compound; space group; method; remark; result
CrS (chromium(II) sulfide); P6_3/mmc; r2SCAN+rVV10; not the ground state; "cell volume 65.67 Å³; number of atoms in the cell 4"
Ga2AlAs3; P3m1; PBE+D3(BJ); -; cell volume V (6 atoms) 138.3 Å³
La3Mg7In4; C2/m; r2SCAN meta-GGA; -; "unit cell volume (Z = 2) 739.5 Å³; volume per atom 26.41 Å³"
ZrTa2Mo; P4/mmm; DFT-LDA; -; "conventional cell volume (4 atoms) 70.07 Å³; volume per atom 17.52 Å³"
Sn5GeSi5C; Cm; r2SCAN meta-GGA; -; "unit cell volume 576.3 Å³; number of atoms in the cell 24"
Sr3B2S6; C2/c; r2SCAN meta-GGA; -; cell volume V (44 atoms) 1031 Å³
Sr3Al3Ge2SbO14; P321; r2SCAN meta-GGA; -; "cell volume V (23 atoms) 302.2 Å³; volume per atom 13.14 Å³"
SrMg2Pt2; I4/mmm; r2SCAN meta-GGA; -; "volume of the unit cell (10 atoms) 215.7 Å³; volume per atom 21.57 Å³"
HfRhGe; P-62m; r2SCAN meta-GGA; -; unit cell volume (9 atoms) 146.7 Å³
Fe3Pt; P4/mbm; r2SCAN meta-GGA; -; volume of the unit cell (8 atoms) 104.9 Å³
NaAgSe; Cmme; SevenNet-0 (machine-learned potential); doubtful: it relaxed to a cell whose proportions differ from the given one's by over 8%; "conventional cell volume 340.9 Å³; number of formula units Z 4"
CaB2O4; Pbcn; r2SCAN meta-GGA; -; "cell volume 307.7 Å³; number of atoms in the cell 28; volume per atom 10.99 Å³"
SrBi3Fe3TiO12; R3; DFT (PBEsol); doubtful; "cell volume V (hexagonal axes) 706.0 Å³; number of formula units Z 3"
La8As5S3; R-3m; WC; -; unit-cell volume (hexagonal axes, 48 atoms) 1311 Å³
Hf5Ge3; P6_3/mcm; r2SCAN meta-GGA; -; "cell volume V 302.4 Å³; number of formula units Z 2"
3R-niobium diselenide; R3m; PBE+D3(BJ); -; "unit cell volume (hexagonal axes) 187.7 Å³; number of formula units Z 3"
MgYAlSn2; P3m1; r2SCAN meta-GGA; -; "unit cell volume 130.9 Å³; number of formula units Z 1; volume per atom 26.19 Å³"
HfZr2GeO8; R-3m; MACE-MPA-0 (machine-learned potential); -; "volume of the unit cell (hexagonal axes) 388.0 Å³; number of formula units Z 3"
Th2AsBr2; P-3m1; r2SCAN+rVV10; -; "cell volume 151.5 Å³; number of atoms in the cell 5"
InNb2S4; Imm2; r2SCAN meta-GGA; -; "unit cell volume 311.1 Å³; number of formula units Z 2; volume per atom 22.22 Å³"
TaTi3Si2Ge2; Pmmm; r2SCAN meta-GGA; -; "unit cell volume 124.4 Å³; number of formula units Z 1"
Ge7C; P-43m; SevenNet-l3i5 (machine-learned potential); -; volume of the conventional unit cell (Z = 1) 168.0 Å³
TiSnSi; P4/nmm; r2SCAN meta-GGA; -; cell volume V (6 atoms) 109.5 Å³
CoNi3Si8; P4/mmm; DFT-LDA; -; "volume of the conventional unit cell 151.3 Å³; number of atoms in the cell 12"